| compound | symmetry | theory | result |
|---|---|---|---|
| LiHgPb2 | Pmma | r²SCAN | volume of the conventional unit cell (72 atoms) 1791 Å³; volume per atom 24.87 Å³ |
| BiSb3STe3Se2 | Cm | PBE+D3(BJ) | volume of the conventional unit cell (20 atoms) 584.8 Å³ |